Calculated properties

- Ga₄Ge₃O₁₂ [C2/m]: r²SCAN net magnetization 0.00 μB per atom
- MgCrO2 [P2/c]: PBE net magnetization 0.00 μB per atom
- intermetallic Rh₂Pd₂PtIn₆ [P4/mmm]: PBE net magnetization 0.00 μB per atom
- hafnium platinum boride HfPt₂B [P6₂22]: r²SCAN net magnetization 0.00 μB per atom